According to r2SCAN+rVV10, BiPbLi₂Cl₈ in P2/m has a ΔE_hull of 73 meV atom⁻¹, an energy of cohesion of 3.04 eV per atom, a density of states at the Fermi level of 0.16 per eV per atom, a bare electronic specific heat coefficient γ of 4.7 mJ/(mol K²), a ρ of 3.93 g/cm³ and a formation energy with SOC of -1.369 eV per atom. According to r2SCAN+rVV10, ordered Mg₀.₅Hg₀.₅Se in P4̄m2 has a constant-volume heat capacity at 50 K of 20.6 J/(mol K), a constant-volume heat capacity at 100 K of 34.0 J/(mol K), a constant-volume heat capacity at 200 K of 44.2 J/(mol K), a constant-volume heat capacity at 298 K of 47.2 J/(mol K), a constant-volume heat capacity at 600 K of 49.2 J/(mol K) and a constant-volume heat capacity at 1000 K of 49.6 J/(mol K). According to r2SCAN+rVV10, TeSe₂ in R3̄m has a constant-volume heat capacity at 50 K of 37.8 J/(mol K), a constant-volume heat capacity at 100 K of 60.3 J/(mol K), a constant-volume heat capacity at 200 K of 70.5 J/(mol K), a constant-volume heat capacity at 298 K of 72.9 J/(mol K), a constant-volume heat capacity at 600 K of 74.4 J/(mol K) and a constant-volume heat capacity at 1000 K of 74.7 J/(mol K). At the r2SCAN level, Bi₂Pt₃Se₂ in I2₁3 shows a ΔE_hull of 22 meV atom⁻¹, an energy of cohesion of 4.15 eV per atom, a density of states at the Fermi level of 0.22 per eV per atom, a bare electronic specific heat coefficient γ of 3.64 mJ/(mol K²), a ρ of 12.09 g/cm³ and a formation energy with SOC of -0.258 eV per atom. At the r2SCAN level, InPtMgCa in Cmc2₁ shows a ΔE_hull of 0.0 meV atom⁻¹, an energy of cohesion of 3.76 eV per atom, a density of states at the Fermi level of 0.38 per eV per atom, a bare electronic specific heat coefficient γ of 3.56 mJ/(mol K²), a ρ of 6.95 g/cm³ and a formation energy with SOC of -0.779 eV per atom. According to r2SCAN, RhRuLa₆ in R3̄ has a ΔE_hull of 70 meV atom⁻¹, an energy of cohesion of 4.73 eV per atom, a density of states at the Fermi level of 0.94 per eV per atom, a bare electronic specific heat coefficient γ of 17.68 mJ/(mol K²) and a ρ of 6.15 g/cm³. At the r2SCAN level, BaZn in Pm-3m shows a constant-volume heat capacity at 50 K of 36.0 J/(mol K), a constant-volume heat capacity at 100 K of 45.8 J/(mol K), a constant-volume heat capacity at 200 K of 48.8 J/(mol K), a constant-volume heat capacity at 298 K of 49.4 J/(mol K), a constant-volume heat capacity at 600 K of 49.8 J/(mol K) and a constant-volume heat capacity at 1000 K of 49.8 J/(mol K). At the r2SCAN level, GaSc₅Sb₂ in I4/mcm shows a ΔE_hull of 0.0 meV atom⁻¹, an energy of cohesion of 4.37 eV per atom, a density of states at the Fermi level of 0.59 per eV per atom, a bare electronic specific heat coefficient γ of 11.04 mJ/(mol K²), a ρ of 5.07 g/cm³ and a formation energy with SOC of -0.864 eV per atom. According to r2SCAN, Na3Ce2MgS6 in C2/m has a ΔE_hull of 8 meV atom⁻¹, an energy of cohesion of 4.42 eV per atom, a density of states at the Fermi level of 0.89 per eV per atom, a bare electronic specific heat coefficient γ of 25.1 mJ/(mol K²) and a ρ of 3.43 g/cm³. According to r2SCAN, Au₃Pd₂Mn₂ in C2/m has a ΔE_hull of 26 meV atom⁻¹, an energy of cohesion of 3.92 eV per atom, a density of states at the Fermi level of 0.27 per eV per atom, a bare electronic specific heat coefficient γ of 4.48 mJ/(mol K²), a ρ of 13.52 g/cm³ and a formation energy with SOC of -0.364 eV per atom. According to r2SCAN, Al₉Pd₃Ca₂ in Cmcm has a ΔE_hull of 0.0 meV atom⁻¹, an energy of cohesion of 4.14 eV per atom, a density of states at the Fermi level of 0.17 per eV per atom, a bare electronic specific heat coefficient γ of 5.6 mJ/(mol K²) and a ρ of 4.45 g/cm³. According to PBEsol+DMFT, LaCoZn6 in P4/mmm (remark: not the ground state) has a Sommerfeld coefficient of 20.696 mJ/(mol K²). According to r2SCAN, Heusler InHfAu₂ has a ΔE_hull of 66 meV atom⁻¹, an energy of cohesion of 4.34 eV per atom, a density of states at the Fermi level of 0.27 per eV per atom, a bare electronic specific heat coefficient γ of 2.56 mJ/(mol K²), a ρ of 14.93 g/cm³ and a formation energy with SOC of -0.457 eV per atom. At the PET-MAD, harmonic, on a structure that the potential relaxed and DFT didn't level, ScTaO3S in C2/m shows an upper-to-lower edge frequency ratio of the lowest phonon band gap (machine-learning potential, 1 if no gap) of 1.03, a zero-point energy from a machine-learned potential of 65.2 meV atom⁻¹ and a harmonic lattice entropy at 298 K from ML force field phonons of 119.4 J/(mol K). At the r2SCAN level, W2FeNi6 in C2/m shows a ΔE_hull of 145 meV atom⁻¹, an energy of cohesion of 5.33 eV per atom, a density of states at the Fermi level of 0.86 per eV per atom, a bare electronic specific heat coefficient γ of 18.27 mJ/(mol K²), a ρ of 12.27 g/cm³ and a formation energy with SOC of 0.061 eV per atom. According to r2SCAN, La₄O₄Se₃ in Amm2 has a vibrational entropy at 50 K of 37 J/(mol K), a vibrational entropy at 100 K of 114 J/(mol K), a vibrational entropy at 200 K of 244 J/(mol K), a vibrational entropy at 298 K of 338 J/(mol K), a vibrational entropy at 600 K of 518 J/(mol K) and a vibrational entropy at 1000 K of 656 J/(mol K).